MACE-MPA-0+D3(BJ) (machine-learned potential) run on ScTaO₄ [Cmc2₁, orthorhombic] finished: unit cell volume (Z = 4) = 306.4 Å³
PET-MAD-S 1.6 (machine-learned potential) run on Cu2CoS3 [Pmmn] finished: volume of the conventional unit cell (Z = 2) = 207.6 Å³
HSE06 run on InAl₅GaP₄Sb₃ [Cm, monoclinic] finished: unit cell volume (28 atoms) = 686.9 Å³
PBE run on Zn₄CBr₄ [I4/mmm, tetragonal] finished: unit cell volume = 338.1 Å³, number of atoms in the cell = 18
r2SCAN run on CuO [P4₂/mmc, tetragonal] finished: unit cell volume = 43.17 Å³, number of atoms in the cell = 4, volume per atom = 10.79 Å³
r²SCAN+rVV10 run on La₂SiTe [R-3m, rhombohedral] finished: cell volume (hexagonal axes, Z = 3) = 389.0 Å³, volume per atom = 32.42 Å³
HSEsol+SOC run on HfZrCS [R3m, rhombohedral] finished: volume of the unit cell (hexagonal axes, 12 atoms) = 176.5 Å³
r²SCAN+rVV10 run on Rb₃Ho₃ThTe₈ [R-3m, rhombohedral] finished: cell volume (hexagonal axes, 45 atoms) = 1746 Å³
LDA run on PbHgSeTe [P3m1, trigonal] finished: unit-cell volume (Z = 1) = 137.4 Å³, volume per atom = 34.36 Å³
r2SCAN run on Cd₂HgSeTeS [C2, monoclinic] finished: cell volume V (Z = 4) = 713.8 Å³
r2SCAN run on CaSn7 [Fm-3m] finished: cell volume (32 atoms) = 865.0 Å³
r2SCAN run on CrNi₂Ir [I-4m2, tetragonal] finished: conventional cell volume (8 atoms) = 95.52 Å³, volume per atom = 11.94 Å³
PET-OMat-S (machine-learned potential) run on LaNiRhSn₂ [P4/nmm, tetragonal] finished: volume of the unit cell (10 atoms) = 212.1 Å³
r2SCAN run on La₂N₃H₃ [C2/m, monoclinic] finished: volume of the unit cell (32 atoms) = 465.9 Å³, volume per atom = 14.56 Å³
r²SCAN+D3(BJ) run on Sn₂S₂SeTe [Pm, monoclinic] finished: volume of the conventional unit cell = 157.4 Å³, number of formula units Z = 1
r²SCAN+rVV10 run on KHCl2 [R-3m] finished: volume of the unit cell (hexagonal axes, Z = 3) = 356.9 Å³
r2SCAN run on Mn2Fe3Ga3 [Pmmm] finished: cell volume (8 atoms) = 103.6 Å³
GAM run on Na₃HCl₂ [P-3m1, trigonal] finished: volume of the conventional unit cell (6 atoms) = 125.2 Å³
r²SCAN+D4 run on Y₂TaC₂ [P-3m1, trigonal] finished: unit cell volume (5 atoms) = 84.55 Å³, volume per atom = 16.91 Å³
r2SCAN run on LiRh₂As [Fm-3m, cubic] finished: unit cell volume (16 atoms) = 206.5 Å³
LDA run on tetragonal PbTiO₃ finished: unit cell volume = 60.25 Å³, number of formula units Z = 1
PBEsol run on AlB2-type MgB₂ finished: conventional cell volume (Z = 1) = 28.45 Å³
PBE run on Zintl phase NaTl finished: unit cell volume (16 atoms) = 454.3 Å³
r²SCAN+D3(BJ) run on Mg₂Cd₂Se₂TeS [P1, triclinic] finished: volume of the conventional unit cell = 221.4 Å³, number of formula units Z = 1, volume per atom = 27.68 Å³
PET-OMAD-S (machine-learned potential) run on W₂Ru₅Cu [Amm2, orthorhombic] finished: unit cell volume (16 atoms) = 218.2 Å³
PBEsol run on SrCaGe [P-62m, hexagonal] finished: unit cell volume (Z = 3) = 267.6 Å³
r2SCAN run on SiGe₂ [P3m1, trigonal] finished: conventional cell volume = 262.7 Å³, number of atoms in the cell = 12
PBEsol run on ScAuZn2 [Fm-3m] finished: volume of the conventional unit cell (Z = 4) = 251.8 Å³, volume per atom = 15.74 Å³
PBEsol run on Sr2BaIn [P4mm] finished: cell volume V (Z = 1) = 176.4 Å³
PBEsol run on YPt2Al3 [P6/mmm] finished: volume of the conventional unit cell = 103.3 Å³, number of atoms in the cell = 6, volume per atom = 17.22 Å³
MACE-MPA-0 (machine-learned potential) run on A15 V₃Au [Pm-3n, cubic] finished: unit-cell volume = 116.9 Å³, number of formula units Z = 2
r²SCAN+rVV10 run on CuGeAsTe [R3m, rhombohedral] finished: unit cell volume (hexagonal axes) = 290.5 Å³, number of formula units Z = 3, volume per atom = 24.21 Å³